Task: estimate the r²SCAN+rVV10 result for bilayer ZrGeTe.
Answer: normal stiffness 40.7 GPa/nm, shear stiffness 45.3 GPa/nm and gap between the layers' outermost nuclei 2.87 Å

Q: What does r²SCAN+rVV10 give for the CuTe<sub>2</sub>Br homobilayer (remark: this method failed a lab check: normal stiffness)?
A: The normal stiffness is 57.7 GPa/nm.

Q: What does r²SCAN+rVV10 give for the BiOI homobilayer (remark: this method failed a lab check: normal stiffness)?
A: The normal stiffness is 35.3 GPa/nm.

Task: estimate the r²SCAN+rVV10 result for the Nb<sub>3</sub>RhSe<sub>8</sub> homobilayer.
Answer: normal stiffness 62.4 GPa/nm, shear stiffness 22.5 GPa/nm and gap between the layers' outermost nuclei 2.72 Å

Q: What does r²SCAN+rVV10 give for bilayer LaAgP2Se6?
A: The normal stiffness is 43.3 GPa/nm, the shear stiffness is 19.2 GPa/nm and the gap between the layers' outermost nuclei is 3.10 Å.

Task: estimate the r²SCAN+rVV10 result for the V<sub>2</sub>O<sub>5</sub> homobilayer (remark: this method failed a lab check: normal stiffness).
Answer: normal stiffness 131 GPa/nm

Q: What does r²SCAN+rVV10 give for the Mg<sub>3</sub>Si<sub>4</sub>O<sub>10</sub>(OH)<sub>2</sub> homobilayer (remark: this method failed a lab check: normal stiffness)?
A: The normal stiffness is 76.6 GPa/nm.

Q: What does r²SCAN+rVV10 give for the PbBi<sub>2</sub>Se<sub>4</sub> homobilayer?
A: The normal stiffness is 35.1 GPa/nm, the shear stiffness is 17.7 GPa/nm and the gap between the layers' outermost nuclei is 2.77 Å.